Simulation summary

Crystal & Symmetry & Case & Theory & Result \\
\hline
Bi(SeO$_3$)Br & P2$_1$2$_1$2$_1$, No. 19 & - & r2SCAN meta-GGA & electric field gradient V$_{zz}$ at Br -17.7 ×10²¹ V/m²; (V$_{xx}$ − V$_{yy}$)/V$_{zz}$ at the Br site 0.62; unsigned quadrupole coupling constant (QCC) of Br 132 MHz; highest ν$_{NQR}$(Br) 70.1 MHz \\
β-Sn$_3$N$_4$ & P6$_3$/m, No. 176 & - & r2SCAN meta-GGA & wavenumber of the lowest-lying optical phonon at the Brillouin zone centre (negative if imaginary) 61.88 cm^-1; lattice thermal conductivity (κ$_{xx}$ + κ$_{yy}$ + κ$_{zz}$)/3 at 300 K 8.913 W/mK; κ$_{lat}$ ⊥ c at 300 K 5.215 W/mK; lattice thermal conductivity κ$_L$ along c at 300 K 16.31 W/mK; Tr(κ$_L$)/3 at 300 K with zero isotopic mass variance 9.102 W/mK \\
BeGeN$_2$(110) slab & I-42d, No. 122 & - & r2SCAN+rVV10 & surface IP 6.22 eV \\
Cs$_3$AgZnGaSb$_3$ & Pmn2$_1$, No. 31 & - & HSE06+D3 & net magnetization 0.00 μB/atom \\
KNa3WO5 & C2/m & - & r2SCAN meta-GGA & B$_0$ 55 GPa \\
P-4m2 AlInAs$_2$ (001) [zincblende (100)] on a Cmcm BaZnOS (010) substrate & - & - & r2SCAN+rVV10 with HSE06 band edges & valence-band edge of AlInAs$_2$ above that of BaZnOS 1.78 eV; conduction-band edge of AlInAs$_2$ above that of BaZnOS -0.20 eV \\
LiBa$_4$CuC$_2$O$_{10}$ & I-42m, No. 121 & -0.75% uniaxial strain along [100] & HSE06 hybrid DFT & unit cell dimension c 15.30 Å; crystallographic density D$_x$ 5.274 g/cm3; average nearest-neighbor distance 1.802 Å; distance from oxygen to the closest atom in its first coordination shell 1.276 Å; longest center-to-vertex distance in the O coordination polyhedron 1.840 Å; average Poisson strain 0.186 % \\
LiCa$_2$NS & P4/mmm, No. 123 & - & HSE06 hybrid DFT & calculated minimum direct band gap 2.09 eV; calculated E$_g$^SOC 2.09 eV \\
Li2CuI3 & Cc & - & r2SCAN+rVV10 & average QTAIM atomic volume of Li 4.1 Å³; average QTAIM atomic volume of Cu 17.0 Å³; average QTAIM atomic volume of I 51.7 Å³ \\
Zr4In2AlGa & Cmmm & +2% biaxial strain in the (001) plane, other dimensions held & HSE06 hybrid DFT & calculated E$_{gap}$ 0.00 eV \\
SrMgCo$_2$F$_8$ & P2/m, No. 10 & - & r2SCAN+U & DOS effective mass m$_d$* of the conduction band 36 m₀; N$_c$ at 300 K 5.5e+21 cm^-3; spacing of the two lowest conduction bands in the spin channel of the CBM 0.00 eV; valence-band hole effective mass 44 m₀; hole DOS effective mass 17 m₀; VB effective density of states at 300 K 1.8e+21 cm^-3 \\
ScFe$_3$B$_2$ & P6/mmm, No. 191 & - & r2SCAN + SOC & Sc orbital magnetic moment (spin quantization axis along c) -0.006 μB; Fe orbital magnetic moment (spin quantization axis along c) 0.046 μB; iron orbital moment m$_{orb}$ for S ∥ a 0.048 μB \\
Ti$_4$CuC$_2$S & P-6m2, No. 187 & - & r2SCAN meta-GGA & CIE L* 72; CIELAB red-green coordinate a* 4; CIELAB b* -3; colour coordinate C* (CIELAB) 5 \\
C$_{11}$H$_{16}$N$_3$O$_8$P & P-1, No. 2 & - & r2SCAN+rVV10 & electric field gradient V$_{zz}$ at P 0.56 ×10²¹ V/m²; (V$_{xx}$ − V$_{yy}$)/V$_{zz}$ at the P site 0.81 \\
tetragonal Rb$_2$TeBr$_6$ & - & - & r2SCAN+rVV10 & electron effective mass in the ab plane 0.49 m₀; effective electron mass in the c direction 0.46 m₀ \\
CuCr4O12 & C2 & - & r2SCAN+U & saturation magnetic polarisation J$_s$ 0.050 T; spin polarization at the Fermi level 100 % \\